Within r2SCAN shifted to the HSE06 gap, samarium gallium garnet (Sm3Ga5O12) is found to have a direct optical absorption onset E_onset at 10 μm⁻¹ of 6.31 eV, an absorption coefficient at 589 nm from direct transitions of 0.00 per μm and a limiting efficiency of a 0.5-micrometre-thick solar cell based on the direct absorption spectrum of 0.0 %. Within r2SCAN shifted to the HSE06 gap, Suzuki phase Na6CdCl8 is found to have a direct optical absorption onset E_onset at 10 μm⁻¹ of 6.52 eV, an absorption coefficient at 589 nm from direct transitions of 0.00 per μm and a limiting efficiency of a 0.5-micrometre-thick solar cell based on the direct absorption spectrum of 0.0 %.